{"formula": "Ag₂Zn(CO₃)₂", "sg": "R-3, No. 148", "xc": "the study of doping limits (r2SCAN, against HSE06's band edges)", "n-type doping limit below the conduction band minimum [eV]": 1.18, "VBM-referenced Fermi energy at the hole-doping limit [eV]": 0.49, "min(n-type doping limit below CBM, p-type doping limit above VBM) [eV]": 0.49}
{"formula": "Zr2ON2", "sg": "C2/m", "xc": "the study of doping limits (r2SCAN, against HSE06's band edges)", "n-type doping limit below the conduction band minimum [eV]": 0.87, "VBM-referenced Fermi energy at the hole-doping limit [eV]": 2.14}
{"formula": "Ge₂N₃H", "sg": "Cmc2₁, No. 36", "xc": "the study of doping limits (r2SCAN, against HSE06's band edges)", "n-type doping limit below the conduction band minimum [eV]": 0.44, "VBM-referenced Fermi energy at the hole-doping limit [eV]": 1.96, "min(n-type doping limit below CBM, p-type doping limit above VBM) [eV]": 0.44}
{"formula": "AuAlTeS", "sg": "Cc, No. 9", "xc": "the study of doping limits (r2SCAN+rVV10, against HSE06's band edges)", "n-type doping limit below the conduction band minimum [eV]": 0.83, "VBM-referenced Fermi energy at the hole-doping limit [eV]": 0.24}